Computed values

With r2SCAN meta-GGA, we obtain for K$_2$N$_{12}$W$_7$ (No. 162) a net magnetic moment of 0.00 μB/formula unit.

Calculations on AlCa$_2$NiO$_5$ (No. 46) with r2SCAN meta-GGA yield a net magnetic moment of 1.00 μB/formula unit.

Calculations on BaGe$_3$O$_{17}$Si$_2$Y$_4$ (No. 11) with HSE06 hybrid DFT yield a net magnetic moment of 0.00 μB/formula unit.

Calculations on MnAu2Sn (Fm-3m) with AM05 yield a net magnetic moment of 4.19 μB/formula unit.

With r2SCAN meta-GGA, we obtain for Ra(N$_3$)$_2$ (radium azide) (No. 11) a net magnetic moment of 0.00 μB/formula unit.

With r2SCAN+U, we obtain for InNi$_2$O$_6$Sb (No. 146) a net magnetic moment of 0.00 μB/formula unit.

Calculations on LaMo$_2$O$_9$Sb (No. 15) with r2SCAN meta-GGA yield a net magnetic moment of 0.00 μB/formula unit.

Calculations on Ag$_2$CdGeTe$_4$ (No. 82) with HSE06+D3 yield a net magnetic moment of 0.00 μB/formula unit.

Calculations on CrB$_4$ (chromium tetraboride) (No. 71) with r2SCAN meta-GGA yield a net magnetic moment of 0.00 μB/formula unit.

With r2SCAN meta-GGA, we obtain for CsCu$_4$Se$_3$ (No. 123) a net magnetic moment of 0.00 μB/formula unit.

With r2SCAN meta-GGA, we obtain for B$_2$BeO$_7$Y$_2$ (No. 113) a net magnetic moment of 0.00 μB/formula unit.

Calculations on CrCs$_2$F$_6$Rb (No. 225) with r2SCAN meta-GGA yield a net magnetic moment of 3.0 μB/formula unit.

With GGA-PBE, we obtain for CuSe$_4$Zr$_4$ (No. 215) a net magnetic moment of 0.00 μB/formula unit.

With PBE+U, we obtain for Fe3NiCr8O16 (P1) (remark: another spin order may be lower) a net magnetic moment of 10.00 μB/formula unit.

Calculations on Ba2GeO3 (P21/c) with r2SCAN+rVV10 yield a net magnetic moment of 0.00 μB/formula unit.

With r2SCAN meta-GGA, we obtain for Cs3YF7 (Cm) a net magnetic moment of 1.00 μB/formula unit.

With r2SCAN+D4, we obtain for HgScSI (Pmmn) a net magnetic moment of 0.00 μB/formula unit.

With r2SCAN+rVV10, we obtain for BiLuNa$_2$Te$_4$ (No. 10) a net magnetic moment of 0.00 μB/formula unit.

Calculations on MgRhTl (No. 63) with r2SCAN meta-GGA yield a net magnetic moment of 0.00 μB/formula unit.

Calculations on NbO$_4$Ru (No. 65) with optB88-vdW yield a net magnetic moment of 0.00 μB/formula unit.

With r2SCAN meta-GGA, we obtain for CsNb16V9Cr12Si6Bi2 (P-6m2) a net magnetic moment of 0.00 μB/formula unit.

With r2SCAN+D3, we obtain for BeCH$_4$Br$_2$ (No. 40) a net magnetic moment of 0.00 μB/formula unit.

Calculations on CsCdI$_3$ (caesium cadmium triiodide) (No. 69) with HSE06 hybrid DFT yield a net magnetic moment of 0.00 μB/formula unit.

Calculations on MgEr2 (I4/mmm) with LDA+U (remark: another spin order may be lower) yield a net magnetic moment of 4.52 μB/formula unit.